Computed values

With r²SCAN, we obtain for a neutral Fe vacancy in Sc2FePt (space group Fm-3m) (32-atom cell) (remark: doubtful) a net spin moment of the cell of 4.053 μB. Calculations on a Mn atom occupying a Sc lattice site (site 2 of 2) in Ba$_{3}$O$_{9}$Sc$_{4}$ (space group R$\bar{3}$m) (on 1 of 12 sublattice sites) with HLE16 yield a net spin moment of the cell of 4 μB and a largest spin moment on one atom of 4.045 μB. Calculations on Cu substituting for Ca in CaSnO3 (space group R-3) (1 in 8) with GGA-PBEsol yield a net spin moment of the cell of 1 μB and a largest spin moment on one atom of 0.574 μB. Calculations on I_S (site 2 of 3) in Re2S3Te (space group P-1, No. 2) (1 out of 18) with r2SCAN+rVV10 yield a net spin moment of the cell of 1 μB and a largest spin moment on one atom of 0.467 μB.